{"compound": "Ta₂CrAg intermetallic", "space_group": "P4/mmm", "method": "MACE-MPA-0 (machine-learned potential)", "remark": "doubtful: it relaxed to a cell whose proportions differ from the given one's by over 8%", "bulk modulus B0 [GPa]": 123}